First-principles data

rMS-RPBEl run on AgLa2Y in P4mm, No. 99 finished: cell volume = 124.2 Å³, number of formula units Z = 1
HSE06 run on Pd8Sn3 in C2/m, No. 12 finished: cell volume (22 atoms) = 356.2 Å³
vdW-DF3-opt2 run on BaMg2Au in Cmcm, No. 63 finished: cell volume = 442.9 Å³, number of formula units Z = 4, volume per atom = 27.68 Å³
SevenNet-0+D3(BJ) (machine-learned potential) run on ordered TiSn0.5Si0.5O4 in Imm2, No. 44 finished: cell volume = 246.2 Å³, number of atoms in the cell = 24, volume per atom = 10.26 Å³
vdW-DF3-opt1 run on PdTeO3 in C2/m, No. 12 finished: cell volume (Z = 4) = 268.2 Å³
LDA run on SiO2 (silicon(IV) oxide) in Pna2_1, No. 33 finished: cell volume = 173.1 Å³, number of formula units Z = 4
r2SCAN run on Be2Si2Sb3P in C2 finished: cell volume (16 atoms) = 357.6 Å³
PBEsol run on Pb4FeRuTa2O12 in I4/mmm, No. 139 finished: cell volume = 509.1 Å³, number of atoms in the cell = 40, volume per atom = 12.73 Å³
PET-OMat-S (machine-learned potential) run on In4Al2P3Sb3 in Cm finished: cell volume = 694.1 Å³, number of formula units Z = 2
PBE run on Li3AlSb2 in I-42d, No. 122 finished: cell volume = 544.1 Å³, number of formula units Z = 4
PBEsol run on In2AlSe4 in I-4, No. 82 finished: cell volume = 397.2 Å³, number of atoms in the cell = 14
r2SCAN run on Mn2FeOs2Ir in Pmma finished: cell volume (Z = 2) = 159.4 Å³, volume per atom = 13.28 Å³